r2SCAN+U+rVV10 gives CoMoO4Cl (P4/nmm) a basal-plane hole effective mass of 4.4 mₑ.
r²SCAN gives the (1 1 0) surface plane of lanthanum fluoride molybdate (LaMoO4F) (C2/m) (outermost layer half a plane of O, subsurface half a plane of O and Mo, from the bulk band edges) a surface ionisation energy of 8.67 eV.